Simulation summary

Q: What does r²SCAN+U give for MgMnB2O5 in P-1?
A: The mean on site force constant (Mg) is 159 N/m, the mean on site force constant (Mn) is 153 N/m, the mean on site force constant (B) is 632 N/m and the mean on site force constant (O) is 359 N/m.

Task: estimate the r²SCAN+rVV10 result for Pb2HgO2Cl2 in C2/m.
Answer: mean on site force constant (Pb) 94 N/m, mean on site force constant (Hg) 213 N/m, mean on site force constant (O) 153 N/m and mean on site force constant (Cl) 31 N/m

Task: estimate the r²SCAN+U result for LiSrFeF6 in P21/c.
Answer: mean on site force constant (Li) 54 N/m, mean on site force constant (Sr) 121 N/m, mean on site force constant (Fe) 358 N/m and mean on site force constant (F) 109 N/m

Q: What does r²SCAN give for MgScCrS4 in Imma, orthorhombic?
A: The mean on site force constant (Mg) is 107 N/m, the mean on site force constant (Sc) is 146 N/m, the mean on site force constant (Cr) is 166 N/m and the mean on site force constant (S) is 134 N/m.

Q: What does r²SCAN give for In3PO4 in P6_3, hexagonal?
A: The mean on site force constant (In) is 50 N/m, the mean on site force constant (P) is 924 N/m and the mean on site force constant (O) is 281 N/m.

Q: What does r²SCAN give for Zn2MoO4(TeO3) in P2_1, monoclinic?
A: The mean on site force constant (Zn) is 150 N/m, the mean on site force constant (Mo) is 948 N/m, the mean on site force constant (Te) is 477 N/m and the mean on site force constant (O) is 242 N/m.

Task: estimate the r²SCAN result for NdAsO4 in I4_1/a, tetragonal.
Answer: mean on site force constant (Nd) 213 N/m, mean on site force constant (As) 755 N/m and mean on site force constant (O) 256 N/m

Task: estimate the r²SCAN+rVV10 result for AlSbSe4 in C2/m.
Answer: mean on site force constant (Al) 104 N/m, mean on site force constant (Sb) 172 N/m and mean on site force constant (Se) 101 N/m

Task: estimate the r²SCAN+U result for Mn3OF5 in C2/m.
Answer: mean on site force constant (Mn) 214 N/m, mean on site force constant (O) 187 N/m and mean on site force constant (F) 94 N/m

Q: What does r²SCAN give for Y3Zn11 in Immm, orthorhombic?
A: The mean on site force constant (Y) is 98 N/m and the mean on site force constant (Zn) is 83 N/m.

Task: estimate the r²SCAN+U result for Sr3Ni2O5 in Immm.
Answer: mean on site force constant (Sr) 139 N/m, mean on site force constant (Ni) 264 N/m and mean on site force constant (O) 154 N/m

Task: estimate the r²SCAN result for SrMgGe in Pnma, orthorhombic.
Answer: mean on site force constant (Sr) 66 N/m, mean on site force constant (Mg) 65 N/m and mean on site force constant (Ge) 76 N/m

Q: What does r²SCAN+U give for NiSiO3 in C2/c?
A: The mean on site force constant (Ni) is 201 N/m, the mean on site force constant (Si) is 735 N/m and the mean on site force constant (O) is 337 N/m.

Q: What does r²SCAN+rVV10 give for CuPt-ordered In2AsP in R3m?
A: The mean on site force constant (In) is 137 N/m, the mean on site force constant (As) is 162 N/m and the mean on site force constant (P) is 157 N/m.

Q: What does r²SCAN give for CaN2 in I4/mmm, tetragonal?
A: The mean on site force constant (Ca) is 96 N/m and the mean on site force constant (N) is 328 N/m.

Task: estimate the r²SCAN result for cubic antiperovskite Ca3SnO.
Answer: mean on site force constant (Ca) 87 N/m, mean on site force constant (Sn) 76 N/m and mean on site force constant (O) 98 N/m

Q: What does r²SCAN give for CoGe in Pnma, orthorhombic?
A: The mean on site force constant (Co) is 180 N/m and the mean on site force constant (Ge) is 182 N/m.

Q: What does r²SCAN give for perovskite CsCaH3 in Pm-3m?
A: The mean on site force constant (Cs) is 33 N/m, the mean on site force constant (Ca) is 88 N/m and the mean on site force constant (H) is 35 N/m.

Task: estimate the r²SCAN result for LuInO3 in P6_3cm, hexagonal.
Answer: mean on site force constant (Lu) 207 N/m, mean on site force constant (In) 312 N/m and mean on site force constant (O) 186 N/m

Task: estimate the r²SCAN result for Ti3Ni4Bi4 in I-42m.
Answer: mean on site force constant (Ti) 138 N/m, mean on site force constant (Ni) 147 N/m and mean on site force constant (Bi) 167 N/m

Task: estimate the r²SCAN result for MgIn2SnO6 in R3, rhombohedral.
Answer: mean on site force constant (Mg) 147 N/m, mean on site force constant (In) 268 N/m, mean on site force constant (Sn) 426 N/m and mean on site force constant (O) 203 N/m

Q: What does r²SCAN give for Zr6FeTe2 in P-62m, hexagonal?
A: The mean on site force constant (Zr) is 126 N/m, the mean on site force constant (Fe) is 98 N/m and the mean on site force constant (Te) is 163 N/m.

Task: estimate the r²SCAN result for Ba3MgTaNbO9 in P3m1, trigonal.
Answer: mean on site force constant (Ba) 115 N/m, mean on site force constant (Mg) 140 N/m, mean on site force constant (Ta) 500 N/m, mean on site force constant (Nb) 481 N/m and mean on site force constant (O) 182 N/m

Q: What does r²SCAN+U give for MnCrF4 in P2_1/c, monoclinic?
A: The mean on site force constant (Mn) is 160 N/m, the mean on site force constant (Cr) is 233 N/m and the mean on site force constant (F) is 102 N/m.